First-principles data

CdSe (Fm3̄m); PBEsol; cell volume: 177.6 Å³; number of atoms in the cell: 8
TiNb₃ (P2/m); r2SCAN; cell volume: 71.08 Å³; number of formula units Z: 1
TaNb2W3 (P1); PBEsol; cell volume: 197.9 Å³; number of atoms in the cell: 12
PbTiO₂Te (Pmm2); SevenNet-l3i5 (machine-learned potential); cell volume (5 atoms): 108.0 Å³
Hf2W3N5 (R-3m); PET-OMAD-S (machine-learned potential); cell volume (hexagonal axes, Z = 3): 315.8 Å³
Cd₂SeTe (P3m1); PBE; cell volume (4 atoms): 132.0 Å³
MoAlB MAB phase (Cmcm); MACE-MPA-0 (machine-learned potential); cell volume (12 atoms): 138.4 Å³
LaY₂O₃Br₃ (C2/m); r2SCAN; cell volume: 785.2 Å³; number of atoms in the cell: 36
La₃Ir₄Ge₁₃ (Pm3̄n); r2SCAN; cell volume (40 atoms): 768.4 Å³; volume per atom: 19.21 Å³
Pd₆Cu₂AgZn₃ (P1̄); HSE06; cell volume: 174.2 Å³; number of formula units Z: 1; volume per atom: 14.52 Å³
NaAgBrI (R3m); PBE+D3(BJ); cell volume (hexagonal axes, 12 atoms): 330.6 Å³
Ca₂Ti₂SnO₈ (C2/m); SevenNet-0 (machine-learned potential); cell volume: 344.3 Å³; number of formula units Z: 2
SrPbOSe₂ (Pnma); r2SCAN+rVV10; cell volume: 478.4 Å³; number of atoms in the cell: 20; volume per atom: 23.92 Å³
InGaAlN3 (P3m1); SCAN; cell volume: 74.19 Å³; number of atoms in the cell: 6
Al3Si (P63/mmc); PBE; cell volume (Z = 2): 128.7 Å³
ThB6 (Pm-3m); PBEsol; cell volume: 68.18 Å³; number of atoms in the cell: 7